At the G₀W₀@r²SCAN level, the potassium barium niobium oxide K$_3$BaNb$_4$O$_{12}$ [Im$\bar{3}$m] shows a quasiparticle band narrowing at the Fermi energy (G₀W₀ on top of r²SCAN) of 1 %, an occupied quasiparticle bandwidth from one-shot GW on r2SCAN of 0.41 eV and a quasiparticle renormalization factor Z at E$_F$ from G₀W₀ on top of r²SCAN of 0.66.

At the r2SCAN meta-GGA level, the yttrium silver telluride Y$_2$AgTe [Cmcm] shows a volumetric mass density of 6.30 g/cm^3, an energy relative to the most stable decomposition products of 16 meV atom⁻¹, a cohesion energy of 4.27 eV atom⁻¹ and a density of states at the Fermi level of 0.57 per eV per atom.